Computed values

crystal; symmetry; functional; cell volume per atom [A^3/atom]
cubic LiMgNiGe; F-43m, cubic; r²SCAN; 13.3